First-principles data

Ni2NbAl in Fm-3m / rev-vdW-DF2 / cell volume V 212.2 Å³ / number of formula units Z 4
NaNb8In in P4mm, tetragonal / r2SCAN+rVV10 / cell volume V (Z = 3) 585.9 Å³
stannite Cu2ZnSiTe4 in I-42m, tetragonal / r2SCANh / cell volume V (Z = 2) 424.5 Å³
FeCo2Ni in P4/mmm, tetragonal / EAM (force field) / cell volume V (4 atoms) 44.73 Å³ / volume per atom 11.18 Å³
Cd4SSe3 in Amm2, orthorhombic / HSE / cell volume V 450.0 Å³ / number of atoms in the cell 16
Zr6Ni2LiCu3Al6 in P-6 / MACE-MPA-0 (machine-learned potential) / cell volume V (18 atoms) 296.8 Å³
ZrTe5 (zirconium pentatelluride) in Cmcm, orthorhombic / GGA-PBE / cell volume V (Z = 4) 894.7 Å³ / volume per atom 37.28 Å³
Cs2NaVI6 in P-3m1, trigonal / GGA-PBEsol / cell volume V (10 atoms) 410.8 Å³